First-principles data

Within MS2, cubic USi₃ (Pm-3m, #221) is found to have a unit cell volume (4 atoms) of 62.84 Å³. wurtz-kesterite ZnAg₂SiS₄ was studied in HSE06, where its cell volume equals 338.7 Å³ and its number of atoms in the cell equals 16. Within r²SCAN, monoclinic PbSeS (P2/m, #10) is found to have a volume of the unit cell of 179.4 Å³ and a number of formula units Z of 2. Within GGA-PBEsol, orthorhombic ZrGeSi (Cmcm, #63) is found to have a cell volume (Z = 4) of 204.8 Å³. Within PET-OMat-S (machine-learned potential), K2CuAs (Cmcm) is found to have a volume of the unit cell of 455.9 Å³, a number of formula units Z of 4 and a volume per atom of 28.49 Å³. Within GGA-PBEsol, CrB-type CaSi (Cmcm) is found to have a unit cell volume of 184.6 Å³ and a number of atoms in the cell of 8. rock-salt TiN (Fm-3m, #225) was studied in GGA-PBE, where its cell volume equals 76.94 Å³, its number of atoms in the cell equals 8 and its volume per atom equals 9.618 Å³. Within r²SCAN, tetragonal ZnCd₃S₄ (I-42m, #121) is found to have a volume of the conventional unit cell of 380.5 Å³ and a number of formula units Z of 2. Within GFN1-xTB (tight binding), zinc-blende InN is found to have a unit-cell volume of 139.3 Å³, a number of formula units Z of 4 and a volume per atom of 17.42 Å³. HfTiV2O8 (P2) was studied in MACE-MPA-0 (machine-learned potential), where its unit cell volume equals 147.9 Å³ and its number of formula units Z equals 1. Within r²SCAN, tetragonal Pd₂SrSi₂ (P4/nmm, #129) is found to have a volume of the unit cell of 185.3 Å³ and a number of atoms in the cell of 10. monoclinic AlFeBi₂O₆ (C2/m, #12) was studied in PET-OMat-S (machine-learned potential), where its cell volume (Z = 2) equals 240.8 Å³.